Calculated properties

Formula  Symmetry  Method  Interband ε2 (3 eV)  Interband ε2 (5 eV)
Ag$_6$Si$_2$Sr  P4/mmm, No. 123  r2SCAN  7.4  4.8
MgP$_4$Rh$_6$  P$\bar{6}$m2, No. 187  r2SCAN  17  10